infinite-layer CaCuO2; r2SCAN+U; maximum local magnetic moment: 0.55 μB; saturation magnetization: 0.00 T; vs measured: ordered moment = 0.51 μB (for Cu)
monoclinic Sn(SeO3)2 [No. 14]; r²SCAN (remark: without LO-TO splitting); highest optical phonon frequency at Γ: 888 cm-1
orthorhombic Fr3H2F [No. 71]; r2SCAN+rVV10 shifted to the HSE06 gap; refractive index at 589 nm for light polarized along a: 1.79; b-axis refractive index at 589 nm: 1.81; refractive index for 589 nm light polarised parallel to the c-axis: 1.80
rhombohedral Cs4BeBi2 [No. 166]; r2SCAN+rVV10; EFG V_zz (Be): -1.04 ×10²¹ V/m²; asymmetry parameter of the electric field gradient at Be: 0.00; absolute value of the nuclear quadrupole coupling constant of beryllium: 1.33 MHz; highest pure quadrupole resonance frequency of beryllium: 0.663 MHz; EFG V_zz (Bi): -6.66 ×10²¹ V/m²; asymmetry parameter of the electric field gradient at Bi: 0.00
cubic TiRh7 [No. 225], +3% biaxial (001) strain at constant perpendicular cell length; GFN1-xTB (tight binding); lowest optical phonon frequency at Γ (imaginary shown as negative): 85.01 cm-1
C in Ag at 700 K; r²SCAN; Gibbs energy of GB segregation: -0.176 eV; E_seg at the most stable site: -0.491 eV; change in crystal volume due to one solute atom: 10.6 Å^3
triclinic IrICl2 [No. 2]; r2SCAN+rVV10; effective electron mass m*_e (∥ [10−1]): 1.2 m0; electron effective mass m_e* (16° off the b-axis): 2.0 m0; m_e* at 19° from [101]: 4.9 m0
cubic LiTaRuSi [No. 216]; GGA-PBEsol; lowest optical phonon frequency at Γ (imaginary shown as negative): 213.1 cm-1; relative permittivity ε_r (electronic contribution, averaged over directions): 21.22; average κ_L at room temperature: 28.42 W/mK; isotopically pure lattice thermal conductivity κ_pure at room temperature, averaged over x, y and z: 29.29 W/mK; direction-averaged n(0): 4.606; Δn (n_e − n_o): 0.000